Simulation summary

When AgInGa4Te8 in C2 is calculated with r2SCAN+rVV10, the electron density of states mass is 0.19 m_e, the effective density of conduction states at 300 K is 2.1e+18 per cm³, the distance to the next conduction band is 0.66 eV, the hole mass is 0.60 m_e, the hole density of states mass is 0.80 m_e and the effective density of valence states at 300 K is 1.8e+19 per cm³.
When TlCaMnBr6 (thallium calcium manganese bromide) in P-3 is calculated with r2SCAN+U+rVV10, the electron density of states mass is 2.4 m_e, the effective density of conduction states at 300 K is 9e+19 per cm³, the distance to the next conduction band of its spin is 3.32 eV, the hole mass is 2.2 m_e, the hole density of states mass is 6.7 m_e and the effective density of valence states at 300 K is 4.3e+20 per cm³.
When SrYbO2H2Cl2 in P3m1 is calculated with DFT (r2SCAN), the electron density of states mass is 0.45 m_e, the effective density of conduction states at 300 K is 7.6e+18 per cm³, the distance to the next conduction band is 1.00 eV and the distance to the next valence band is 0.00 eV.
When Cs2KAu3Bi2 in R-3m is calculated with r2SCAN+rVV10, the electron density of states mass is 0.60 m_e, the effective density of conduction states at 300 K is 1.2e+19 per cm³, the distance to the next conduction band is 0.48 eV, the hole mass is 0.63 m_e, the hole density of states mass is 2.6 m_e and the effective density of valence states at 300 K is 1.1e+20 per cm³.
When Sb6O15S2 in Ccc2 is calculated with DFT (r2SCAN), the electron density of states mass is 1.3 m_e, the effective density of conduction states at 300 K is 3.8e+19 per cm³, the distance to the next conduction band is 0.22 eV, the hole mass is 18 m_e, the hole density of states mass is 8.2 m_e and the effective density of valence states at 300 K is 5.9e+20 per cm³.
When K2CaSi2O8C in P6322 is calculated with DFT (r2SCAN), the electron density of states mass is 0.57 m_e, the effective density of conduction states at 300 K is 1.1e+19 per cm³, the distance to the next conduction band is 0.17 eV, the hole mass is 1.5 m_e, the hole density of states mass is 2.8 m_e and the effective density of valence states at 300 K is 1.2e+20 per cm³.
We ran r2SCAN+rVV10 on Rb2KAmCl6 (rubidium potassium americium chloride) in R-3m and found that its electron density of states mass is 5.8 m_e, its effective density of conduction states at 300 K is 3.5e+20 per cm³, its distance to the next conduction band of its spin is 2.91 eV, its distance to the conduction bottom of the other spin is 2.55 eV, its hole mass is 21 m_e and its hole density of states mass is 11 m_e.
We ran DFT (r2SCAN) on Sr2YRuO6 (strontium yttrium ruthenium oxide) in Fm-3m and found that its electron density of states mass is 1.7 m_e, its effective density of conduction states at 300 K is 5.6e+19 per cm³, its distance to the next conduction band of its spin is 0.59 eV, its hole mass is 2.0 m_e, its hole density of states mass is 3.2 m_e and its effective density of valence states at 300 K is 1.4e+20 per cm³.
When NaSr2AcTe4 (sodium strontium actinium telluride) in P2/m is calculated with r2SCAN+rVV10, the electron density of states mass is 0.63 m_e, the effective density of conduction states at 300 K is 1.3e+19 per cm³, the distance to the next conduction band is 1.75 eV, the hole mass is 0.96 m_e, the hole density of states mass is 1.3 m_e and the effective density of valence states at 300 K is 3.8e+19 per cm³.
When NaTlOsF6 (sodium thallium osmium fluoride) in P312 is calculated with DFT (r2SCAN), the electron density of states mass is 11 m_e, the effective density of conduction states at 300 K is 9e+20 per cm³, the distance to the next conduction band of its spin is 0.00 eV, the distance to the conduction bottom of the other spin is 1.81 eV, the hole mass is 45 m_e and the hole density of states mass is 15 m_e.
We ran DFT (r2SCAN) on KClO3 in Pnma and found that its electron density of states mass is 8.2 m_e, its effective density of conduction states at 300 K is 5.9e+20 per cm³, its distance to the next conduction band is 0.00 eV, its hole mass is 11 m_e, its hole density of states mass is 20 m_e and its effective density of valence states at 300 K is 2.3e+21 per cm³.
We ran DFT (r2SCAN) on Pb2CuPuO8 (lead copper plutonium oxide) in C2/m and found that its electron density of states mass is 2.2 m_e, its effective density of conduction states at 300 K is 8.1e+19 per cm³, its distance to the next conduction band of its spin is 0.29 eV, its hole mass is 2.7 m_e, its hole density of states mass is 4.8 m_e and its effective density of valence states at 300 K is 2.7e+20 per cm³.